Simulation summary

crystal, symmetry, theory, result
KScZr2O6, P4/mmm, DFT (PBEsol), conventional cell volume (Z = 1) 133.5 Å³
chalcopyrite ZnGeAs2, "I-42d, #122", revTPSS, conventional cell volume (16 atoms) 361.3 Å³
Ti-Co-Ir compound Ti2CoIr, "Fm-3m, #225", DFT (r2SCAN), conventional cell volume 227.8 Å³; number of atoms in the cell 16
zirconium niobium carbide (ZrNbC2), "R-3m, #166", DFT (PBEsol), conventional cell volume (hexagonal axes) 141.5 Å³; number of formula units Z 3; volume per atom 11.79 Å³
cobalt nickel silicide (CoNiSi4), "P4/mmm, #123", PET-OMat-S (machine-learned potential), conventional cell volume (6 atoms) 77.64 Å³
CsBa2TlI6, R3, r²SCAN+D4, conventional cell volume (hexagonal axes) 1641 Å³; number of formula units Z 3
Ta3V3Pt2, R32, DFT (r2SCAN), "conventional cell volume (hexagonal axes, 24 atoms) 373.4 Å³"
Sc2Zr6SO, Fm-3m, MACE-MPA-0 (machine-learned potential), conventional cell volume (40 atoms) 840.1 Å³
Ti5CSb3, P63/mcm, DFT (r2SCAN), conventional cell volume 302.9 Å³; number of atoms in the cell 18
Ba-Zn-Sn compound Ba2Zn3Sn5, "Ibam, #72", DFT (r2SCAN), conventional cell volume 1088 Å³; number of formula units Z 4
OsC3O3F2, P31, DFT (r2SCAN), conventional cell volume (Z = 3) 541.9 Å³
sodium beryllium gallium chloride (NaBeGaCl4), "P21/m, #11", DFT (r2SCAN), conventional cell volume (Z = 2) 332.4 Å³
1T-SnSSe, -, PBE+D3, conventional cell volume 74.56 Å³; number of formula units Z 1; volume per atom 24.85 Å³
Pb2Ge3SeTe4, "Imm2, #44", HISS, conventional cell volume (Z = 2) 603.3 Å³
palladium titanium oxide (PdTi11O24), "C222, #21", r²SCAN+U, conventional cell volume 828.7 Å³; number of atoms in the cell 72
hafnium platinum silicide (Hf4PtSi5), "P-1, #2", DFT (r2SCAN), conventional cell volume 327.8 Å³; number of atoms in the cell 20; volume per atom 16.39 Å³